Computed values

Within r2SCAN meta-GGA, Sr2La2CuO2N2 (I4/mmm) is found to have a cell volume of 311.8 Å³, a number of atoms in the cell of 18 and a volume per atom of 17.32 Å³.
Within r2SCAN meta-GGA, the zirconium niobium telluride Zr₄NbTe₄ (I4/m, tetragonal) is found to have a unit cell volume (18 atoms) of 447.8 Å³.
Within SevenNet-0 (machine-learned potential), the In-Cu compound In₂Cu (P3̄m1, trigonal) (remark: doubtful: it relaxed to a cell whose proportions differ from the given one's by over 8%) is found to have a cell volume of 64.08 Å³ and a number of atoms in the cell of 3.
the hafnium titanium sulfide HfTiS₄ (P2/m, monoclinic) was studied in PBE+D3(BJ), where its cell volume equals 118.8 Å³, its number of formula units Z equals 1 and its volume per atom equals 19.80 Å³.
the La-Ir-Co-Ni compound La₁₈Ir₃CoNi₂ (P1̄, triclinic) was studied in DFT (PBEsol), where its volume of the conventional unit cell equals 782.6 Å³, its number of formula units Z equals 1 and its volume per atom equals 32.61 Å³.
the chromium tin osmium oxide CrSnOsO₆ (P4₂nm, tetragonal) was studied in r2SCAN meta-GGA, where its unit cell volume (Z = 2) equals 196.2 Å³.
Within DFT (PBEsol), SSi₂Te₃ (C2, monoclinic) is found to have a volume of the conventional unit cell (12 atoms) of 357.7 Å³ and a volume per atom of 29.81 Å³.
the Ti-Nb-Ga compound TiNb₆Ga (Amm2, orthorhombic) was studied in DFT (PBEsol), where its cell volume equals 273.0 Å³ and its number of formula units Z equals 2.
Within r2SCAN meta-GGA, Po₂Rb₆S (P3̄m1, trigonal) is found to have a unit cell volume (Z = 1) of 447.6 Å³.
BiGe₂In₃Te₈ (Pm, monoclinic) was studied in DFT (PBEsol), where its cell volume V (Z = 1) equals 405.7 Å³.
Within PBEsol+D3, Ca₄FH₇ (P4̄3m, cubic) is found to have a cell volume V (12 atoms) of 152.3 Å³.
AsCdPbSb (Cc, monoclinic) was studied in r2SCAN+rVV10, where its volume of the conventional unit cell (16 atoms) equals 521.6 Å³.
Within r2SCAN meta-GGA, the ruthenium palladium germanide RuPdGe₂ (Pmn2₁, orthorhombic) is found to have a unit cell volume (8 atoms) of 122.3 Å³.
the cadmium silver scandium telluride CdAgScTe₃ (P1, triclinic) was studied in r2SCAN meta-GGA, where its conventional cell volume equals 206.9 Å³, its number of atoms in the cell equals 6 and its volume per atom equals 34.48 Å³.
Within DFT (PBE), Si3GeN4O2 (P1) is found to have a unit cell volume of 126.5 Å³ and a number of formula units Z of 1.
Within r2SCAN meta-GGA, the Y-Pt-Au compound YPt₂Au₃ (Imm2, orthorhombic) is found to have a conventional cell volume (Z = 2) of 222.8 Å³.
Within r2SCAN meta-GGA, the yttrium ruthenium antimonide YRu₄Sb₁₂ (Im3̄, cubic) is found to have a conventional cell volume of 809.9 Å³ and a number of formula units Z of 2.
Within DFT-LDA, beta′-AuZn is found to have a cell volume (2 atoms) of 29.83 Å³.
Within HSEsol, Ta2Cr3Mn (R-3m) is found to have a unit cell volume (hexagonal axes, 18 atoms) of 233.5 Å³.
the zinc germanide Zn₂Ge (Fm3̄m, cubic) was studied in r2SCAN meta-GGA, where its volume of the unit cell equals 211.4 Å³, its number of atoms in the cell equals 12 and its volume per atom equals 17.62 Å³.
the Mn-Ir-Ni compound Mn₂IrNi (C2/m, monoclinic) was studied in SevenNet-0 (machine-learned potential), where its unit cell volume (Z = 2) equals 92.48 Å³ and its volume per atom equals 11.56 Å³.
the rhenium technetium carbide Re₂TcC (P3̄m1, trigonal) was studied in DFT (PBE), where its unit cell volume (Z = 2) equals 99.36 Å³.
Within r2SCANh, Ca₁₆Ge₁₅NO₄₈ (P1̄, triclinic) is found to have a volume of the unit cell (Z = 1) of 819.2 Å³.
Within r2SCAN meta-GGA, the zirconium tantalum carbide ZrTaC₂ (P6̄m2, hexagonal) is found to have a unit cell volume (4 atoms) of 47.83 Å³.
Within DFT (PBEsol), MgSe₄TeZn₄ (Cm, monoclinic) is found to have a unit cell volume of 483.2 Å³ and a number of formula units Z of 2.
Hg₅S₂Se₂Te (I4̄m2, tetragonal) was studied in Stillinger-Weber (force field), where its cell volume equals 557.3 Å³, its number of formula units Z equals 2 and its volume per atom equals 27.86 Å³.
Within r2SCAN meta-GGA, Ba3SrZn4 (P4/mmm) is found to have a unit cell volume of 261.2 Å³ and a number of formula units Z of 1.
La9Mg5Al2 (P4/mmm) was studied in r2SCAN meta-GGA, where its unit-cell volume (16 atoms) equals 500.3 Å³ and its volume per atom equals 31.27 Å³.
Within SevenNet-0 (machine-learned potential), AuGaSeTe (R3m, rhombohedral) is found to have a unit-cell volume (hexagonal axes, Z = 3) of 344.8 Å³.
Within DFT (PBEsol), the neodymium iron cobalt oxide Nd₂FeCoO₆ (P4/mmm, tetragonal) is found to have a volume of the conventional unit cell (10 atoms) of 105.6 Å³ and a volume per atom of 10.56 Å³.
Within HSE06 hybrid DFT, AlGaHf₂Hg₂Ti₂ (Pmm2, orthorhombic) is found to have a unit cell volume of 292.3 Å³ and a number of formula units Z of 2.
the chromium ruthenium rhodium nitride Cr₆RuRhN₂ (P4/mmm, tetragonal) was studied in SevenNet-l3i5 (machine-learned potential), where its conventional cell volume equals 111.2 Å³, its number of atoms in the cell equals 10 and its volume per atom equals 11.12 Å³.